With r2SCAN meta-GGA, we obtain for Cs3(HSeO4)(SeO4) [P21/m, monoclinic] a one-dimensional rms displacement of Cs atoms at 0 K of 0.049 Å, a one-dimensional rms displacement of H atoms at 0 K of 0.127 Å, a one-dimensional rms displacement of Se atoms at 0 K of 0.045 Å and a one-dimensional rms displacement of O atoms at 0 K of 0.075 Å.

Calculations on Ba2NdMoO6 [P-1, triclinic] with r2SCAN+U yield a one-dimensional rms displacement of Ba atoms at 0 K of 0.039 Å, a one-dimensional rms displacement of Nd atoms at 0 K of 0.031 Å, a one-dimensional rms displacement of Mo atoms at 0 K of 0.031 Å and a one-dimensional rms displacement of O atoms at 0 K of 0.066 Å.

With r2SCAN meta-GGA, we obtain for NbP4O12 [C2/c, monoclinic] a one-dimensional rms displacement of Nb atoms at 0 K of 0.034 Å, a one-dimensional rms displacement of P atoms at 0 K of 0.042 Å and a one-dimensional rms displacement of O atoms at 0 K of 0.062 Å.

With r2SCAN meta-GGA, we obtain for V4Zn5 [I4/mmm, tetragonal] a one-dimensional rms displacement of V atoms at 0 K of 0.042 Å and a one-dimensional rms displacement of Zn atoms at 0 K of 0.044 Å.

Calculations on LaAl(BO3)2 [R-3, rhombohedral] with r2SCAN meta-GGA yield a one-dimensional rms displacement of La atoms at 0 K of 0.037 Å, a one-dimensional rms displacement of Al atoms at 0 K of 0.044 Å, a one-dimensional rms displacement of B atoms at 0 K of 0.051 Å and a one-dimensional rms displacement of O atoms at 0 K of 0.057 Å.

With r2SCAN meta-GGA, we obtain for Zr2Zn [I4/mmm, tetragonal] a one-dimensional rms displacement of Zr atoms at 0 K of 0.040 Å and a one-dimensional rms displacement of Zn atoms at 0 K of 0.049 Å.

Calculations on Sr3As2 [Pnma, orthorhombic] with r2SCAN+rVV10 yield a one-dimensional rms displacement of Sr atoms at 0 K of 0.045 Å and a one-dimensional rms displacement of As atoms at 0 K of 0.046 Å.

With r2SCAN+rVV10, we obtain for SrGa2Se4 [Cccm, orthorhombic] a one-dimensional rms displacement of Sr atoms at 0 K of 0.048 Å, a one-dimensional rms displacement of Ga atoms at 0 K of 0.044 Å and a one-dimensional rms displacement of Se atoms at 0 K of 0.044 Å.

With r2SCAN meta-GGA, we obtain for B6C [R-3m, rhombohedral] a one-dimensional rms displacement of B atoms at 0 K of 0.051 Å and a one-dimensional rms displacement of C atoms at 0 K of 0.048 Å.

With r2SCAN meta-GGA, we obtain for SrCaO2 [P4/mmm] a one-dimensional rms displacement of Sr atoms at 0 K of 0.037 Å, a one-dimensional rms displacement of Ca atoms at 0 K of 0.049 Å and a one-dimensional rms displacement of O atoms at 0 K of 0.063 Å.

Calculations on Mn2CrV3(PO4)6 [P1, triclinic] with r2SCAN+U yield a one-dimensional rms displacement of Mn atoms at 0 K of 0.049 Å, a one-dimensional rms displacement of Cr atoms at 0 K of 0.037 Å, a one-dimensional rms displacement of V atoms at 0 K of 0.038 Å, a one-dimensional rms displacement of P atoms at 0 K of 0.038 Å and a one-dimensional rms displacement of O atoms at 0 K of 0.059 Å.

Calculations on Y5Si4 [Pnma, orthorhombic] with r2SCAN meta-GGA yield a one-dimensional rms displacement of Y atoms at 0 K of 0.040 Å and a one-dimensional rms displacement of Si atoms at 0 K of 0.053 Å.

Calculations on graphite (C) [P63/mmc] with r2SCAN+rVV10 yield a one-dimensional rms displacement of C atoms at 0 K of 0.050 Å.

Calculations on CaLaAsSe [R3m, rhombohedral] with r2SCAN+rVV10 yield a one-dimensional rms displacement of Ca atoms at 0 K of 0.052 Å, a one-dimensional rms displacement of La atoms at 0 K of 0.036 Å, a one-dimensional rms displacement of As atoms at 0 K of 0.042 Å and a one-dimensional rms displacement of Se atoms at 0 K of 0.044 Å.

With r2SCAN+U, we obtain for Ba4Mn3HfO12 [R-3m] a one-dimensional rms displacement of Ba atoms at 0 K of 0.036 Å, a one-dimensional rms displacement of Mn atoms at 0 K of 0.034 Å, a one-dimensional rms displacement of Hf atoms at 0 K of 0.027 Å and a one-dimensional rms displacement of O atoms at 0 K of 0.056 Å.

With r2SCAN meta-GGA, we obtain for MnGa4 [Im-3m] a one-dimensional rms displacement of Mn atoms at 0 K of 0.036 Å and a one-dimensional rms displacement of Ga atoms at 0 K of 0.046 Å.

With r2SCAN meta-GGA, we obtain for ordered Cd0.5Zn0.5Se0.5S0.5 [P3m1, trigonal] a one-dimensional rms displacement of Cd atoms at 0 K of 0.046 Å, a one-dimensional rms displacement of Zn atoms at 0 K of 0.049 Å, a one-dimensional rms displacement of Se atoms at 0 K of 0.043 Å and a one-dimensional rms displacement of S atoms at 0 K of 0.052 Å.

With r2SCAN+rVV10, we obtain for Ba2MgSbAs [Cmc21, orthorhombic] a one-dimensional rms displacement of Ba atoms at 0 K of 0.043 Å, a one-dimensional rms displacement of Mg atoms at 0 K of 0.063 Å, a one-dimensional rms displacement of Sb atoms at 0 K of 0.042 Å and a one-dimensional rms displacement of As atoms at 0 K of 0.046 Å.

Calculations on iseite (Mn2Mo3O8) with r2SCAN+U yield a one-dimensional rms displacement of Mn atoms at 0 K of 0.042 Å, a one-dimensional rms displacement of Mo atoms at 0 K of 0.030 Å and a one-dimensional rms displacement of O atoms at 0 K of 0.053 Å.

With r2SCAN+U, we obtain for CaMnP2O7 [P-1, triclinic] a one-dimensional rms displacement of Ca atoms at 0 K of 0.052 Å, a one-dimensional rms displacement of Mn atoms at 0 K of 0.045 Å, a one-dimensional rms displacement of P atoms at 0 K of 0.041 Å and a one-dimensional rms displacement of O atoms at 0 K of 0.059 Å.

With r2SCAN meta-GGA, we obtain for Pb3(IO3)2Cl4 [C2/c, monoclinic] a one-dimensional rms displacement of Pb atoms at 0 K of 0.042 Å, a one-dimensional rms displacement of I atoms at 0 K of 0.038 Å, a one-dimensional rms displacement of Cl atoms at 0 K of 0.064 Å and a one-dimensional rms displacement of O atoms at 0 K of 0.069 Å.

Calculations on EuH2 [Pnma, orthorhombic] with r2SCAN meta-GGA yield a one-dimensional rms displacement of Eu atoms at 0 K of 0.037 Å and a one-dimensional rms displacement of H atoms at 0 K of 0.146 Å.

With r2SCAN meta-GGA, we obtain for Ag6MgF12 [R-3, rhombohedral] a one-dimensional rms displacement of Ag atoms at 0 K of 0.044 Å, a one-dimensional rms displacement of Mg atoms at 0 K of 0.052 Å and a one-dimensional rms displacement of F atoms at 0 K of 0.072 Å.

With r2SCAN+U, we obtain for Ag3CrF7 [Cm] a one-dimensional rms displacement of Ag atoms at 0 K of 0.049 Å, a one-dimensional rms displacement of Cr atoms at 0 K of 0.042 Å and a one-dimensional rms displacement of F atoms at 0 K of 0.070 Å.